Computed values

With r2SCAN, we obtain for koechlinite (MoBi₂O₆) a vibrational free energy at 50 K of 60 meV atom⁻¹, a vibrational free energy at 100 K of 57 meV atom⁻¹, a vibrational free energy at 200 K of 44 meV atom⁻¹, a vibrational free energy at 298 K of 23 meV atom⁻¹, a vibrational free energy at 600 K of -79 meV atom⁻¹ and a vibrational free energy at 1000 K of -270 meV atom⁻¹.
With r2SCAN, we obtain for orthorhombic ZrCuNaSe₂S (Cmcm, orthorhombic) an E_hull of 6 meV atom⁻¹, an atomisation energy per atom of 4.41 eV/atom and a ρ_calc of 4.83 g cm⁻³.
With r²SCAN+rVV10, we obtain for C10H18MnN2O8 (P21/c) an E(VB) − E(VB−1) in the spin channel of the valence-band maximum of 0.00 eV.
Experimentally, CdTmCsTe3 (Cmcm) has a band gap of 2.01 eV (orthorhombic). Calculations on orthorhombic CdTmCsTe₃ (Cmcm, orthorhombic) (geometry optimized at the r²SCAN+rVV10 level) with an optimally tuned hybrid (remark: 4f levels left out) yield a calculated VBM–CBM gap of 2.76 eV.
Calculations on rhombohedral Ga₇Te₁₀ (R32, rhombohedral) (T/K = 300) with r²SCAN+rVV10 yield a lattice thermal conductivity along the a axis within a single 100 nm grain of 0.50 W/m-K, a grain-interior phonon thermal conductivity parallel to b at 100 nm grain size of 0.50 W/m-K and a grain-interior phonon thermal conductivity parallel to c at 100 nm grain size of 0.95 W/m-K.
Calculations on orthorhombic Pd₂CeSi (Pnma, orthorhombic) with r2SCAN yield an electric field gradient V_zz at Pd of 8.86 ×10²¹ V/m², an EFG asymmetry (Pd) of 0.94, a Pd quadrupolar coupling constant C_Q (absolute value) of 141 MHz, a highest nuclear quadrupole resonance frequency of palladium of 37.7 MHz, an electric field gradient V_zz at Si of -1.84 ×10²¹ V/m² and an EFG asymmetry (Si) of 0.96.
With r²SCAN+U, we obtain for Sr3MnO5 (P4/nmm) a ρ_calc of 5.30 g cm⁻³ and a formation energy ΔE_cp relative to the most competing phases of 5 meV atom⁻¹.
Calculations on monoclinic Y₄GeBiTe₂ (P2/m, monoclinic) with r²SCAN+rVV10 yield an occupied Bi 6s band center relative to the Fermi level of -11.42 eV, a Bi 6p electron count per atom (filled states) of 3.8, an occupied Bi 6p band center relative to the Fermi level of -2.80 eV, a Te 5s electron count per atom (filled states) of 1.7, an occupied Te 5s band center relative to the Fermi level of -12.44 eV and a Te 5p electron count per atom (filled states) of 4.6.